First-principles data

At the DFT-r2SCAN level, BaCaGa2Al2 in P-3m1 shows a bulk elastic modulus of 43 GPa.
According to DFT-r2SCAN, PtIrRhMn in #47 has an elastic tensor component C11 of 355 GPa, an elastic tensor component C12 of 194 GPa, an elastic tensor component C13 of 186 GPa, an elastic tensor component C22 of 367 GPa, an elastic tensor component C23 of 168 GPa and an elastic tensor component C33 of 390 GPa.
At the DFT-r2SCAN level, AlGe in #36 shows a density of electronic states at εF of 0.14 per eV per atom.
At the r2SCAN+U level, W2CrYO8 in #13 shows a hole mass along an axis tilted 28° from [101] of 1.4 mₑ, a mh* along b of 6.9 mₑ and a hole mass along an axis tilted 13° from [10−1] of 8.7 mₑ.
At the r2SCAN+rVV10 level, cubic LaPd3(111) grown on tetragonal Zr2Ni(110) shows an interfacial work of separation of 3.11 J/m2, a shortest nearest-neighbour distance across the interface of 2.73 Å and a ΔΦ (LaPd3 relative to Zr2Ni) of 0.22 eV.
At the r2SCAN+U+rVV10 level, RbAgCo2Cl6 in C2/c shows an energy above the hull (EAH) of 44 meV/atom and a volumetric mass density of 3.37 g/cm³.
At the DFT-HSE06 level, RhCu2RbCl8 in #147 shows a theoretical energy band gap of 1.85 eV.
At the r2SCAN+rVV10 level, MgCdSeTe in #160 shows a me* of 0.16 mₑ.